Simulation summary

SrGeTeO6 (P312, trigonal) | r2SCAN | ordinary refractive index 1.846 | refractive index for polarisation parallel to the c-axis 1.690